DFT results

crystal & symmetry & theory & result \\
\hline
Pd$_3$In$_2$Bi$_2$ & R$\bar{3}$m & r2SCAN+rVV10 & worst-axis resistivity scaling figure of merit ρ$_0$ × λ 16.0 ×10⁻¹⁶ Ω m² \\
Fe2CoPd3 & Cmmm & DFT (r2SCAN) & worst-axis resistivity scaling figure of merit ρ$_0$ × λ 13.2 ×10⁻¹⁶ Ω m²; degree of transport spin polarisation 67 % \\
Hf$_2$CoAl$_8$ & P4/mmm & DFT (r2SCAN) & worst-axis resistivity scaling figure of merit ρ$_0$ × λ 51.1 ×10⁻¹⁶ Ω m² \\
Hf$_3$Pt$_{12}$Ga & P4/mmm & DFT (r2SCAN) & worst-axis resistivity scaling figure of merit ρ$_0$ × λ 40.4 ×10⁻¹⁶ Ω m² \\
Cu$_2$SbSe$_3$ & C2/m & r2SCAN+rVV10 & worst-axis resistivity scaling figure of merit ρ$_0$ × λ 58.2 ×10⁻¹⁶ Ω m² \\
Y$_6$Pd$_5$Sn & Cmmm & DFT (r2SCAN) & worst-axis resistivity scaling figure of merit ρ$_0$ × λ 17.6 ×10⁻¹⁶ Ω m² \\
Sc$_2$Fe$_5$SiB$_2$ & Pbam & DFT (r2SCAN) & worst-axis resistivity scaling figure of merit ρ$_0$ × λ 43.4 ×10⁻¹⁶ Ω m² \\
Ni$_8$Si$_2$B & C2/m & DFT (r2SCAN) & worst-axis resistivity scaling figure of merit ρ$_0$ × λ 19.3 ×10⁻¹⁶ Ω m² \\
Ca$_3$Au$_8$Sn$_3$ & C2/m & DFT (r2SCAN) & worst-axis resistivity scaling figure of merit ρ$_0$ × λ 25.6 ×10⁻¹⁶ Ω m² \\
TiNbAl & P6$_3$/mmc & DFT (r2SCAN) & worst-axis resistivity scaling figure of merit ρ$_0$ × λ 26.5 ×10⁻¹⁶ Ω m² \\
Fe$_3$Co & Cmme & DFT (r2SCAN) & worst-axis resistivity scaling figure of merit ρ$_0$ × λ 12.1 ×10⁻¹⁶ Ω m²; degree of transport spin polarisation 74 % \\
Sc$_2$IrAl$_8$ & P4/mmm & DFT (r2SCAN) & worst-axis resistivity scaling figure of merit ρ$_0$ × λ 26.2 ×10⁻¹⁶ Ω m² \\